{"compound": "Hf₆Zr₂CN₇", "space_group": "No. 47", "system": "V_Hf⁰ center (site 1 of 4), simulation box of 32 atoms", "method": "HISS", "density of states within about 0.4 eV of the Fermi level [states/eV per atom]": 0.201}